DFT results

Formula & Symmetry & Functional & States at the Fermi level [per eV per atom] \\
\hline
Sr-Ni-Ga compound Sr₃Ni₂Ga₃ & Cmcm & r²SCAN & 0.51 \\
gallium chromium telluride GaCr₄Te₈ & F4̄3m & r²SCAN+rVV10 & 0.37 \\
Ca-Rh-Pt-Al compound CaRhPtAl₅ & Imm2 & r²SCAN & 0.41 \\
Ba-Au-Al compound BaAu₁₀Al₂ & Fmmm & r²SCAN & 0.23 \\
HfMnPt2 & P4/mmm & r²SCAN & 0.44 \\
Ca2Cu3GaAl4 & P-4m2 & r²SCAN & 0.39 \\
Ag-Au-Zn compound Ag₄AuZn₁₀ & C2/m & r²SCAN & 0.29 \\
Ag2ZnGa8 & C2/m & r²SCAN & 0.30 \\
Zr-Ti-Zn compound ZrTi₃Zn & P1̄ & r²SCAN & 1.07 \\
Ti-Pd-Au compound Ti₂Pd₈Au & C2/m & r²SCAN & 0.58 \\
lanthanum gold silicide LaAu₂Si & Cmcm & r²SCAN & 0.49 \\
AgBi₂TeO₈ & C2/m & r²SCAN & 0.28 \\
Zr-Ni-Ga compound Zr₂Ni₂Ga & Immm & r²SCAN & 0.70 \\
Ni-Ir-Pd compound Ni₂IrPd & Pmmm & r²SCAN & 0.91 \\
Sc-Ni-Pt-Ga compound ScNiPtGa & P6̄m2 & r²SCAN & 0.67 \\
YSc3 & Cmcm & r²SCAN & 0.88 \\